First-principles data

PBEsol gives antiperovskite Sr3NSb in Pm-3m, No. 221 an orientation-averaged linear thermal expansion coefficient αL(300 K) of 12.97 10⁻⁶/K, a Grüneisen parameter at 300 K of 1.363, a Cp at 300 K of 119.55 J/(mol K) and a 298.15 K entropy of 195.15 J/(mol K).
r2SCAN, harmonic, at constant volume gives CrB3 in R-3m, No. 166 (element: Cr) a molar heat capacity at constant volume at 298 K (harmonic, r²SCAN) of 56.0 J/(mol K).